Calculations on barium oxide (100) on a Bi2TeO5 (100) substrate with r2SCAN+rVV10 with HSE06 band edges yield a valence-band offset (BaO minus Bi2TeO5) of 0.427 eV and a conduction-band offset (BaO minus Bi2TeO5) of 0.567 eV. Calculations on SrLaAgS3 in Pnma with r2SCAN+rVV10 yield a bandgap pressure coefficient α_P of -36.0 meV/GPa, a calculated bandgap volume deformation potential α_V of 1.82 eV, a calculated rate of change of the minimum vertical gap with the natural logarithm of volume of 1.82 eV and a bulk modulus B of 50.7 GPa. Calculations on silver hexafluorophosphate (AgPF6) in R-3 with r2SCAN shifted to the HSE06 gap yield a n(0) of 1.45, a high-frequency dielectric constant of 2.09, an index of refraction at 589 nm of 1.45, a Δn (long-wavelength limit) of 0.001, a 589 nm birefringence of 0.001 and a V_d of 110. With HSE06 hybrid DFT, we obtain for C13H9ClCu2N4 in P-1 a calculated E_gap of 2.76 eV.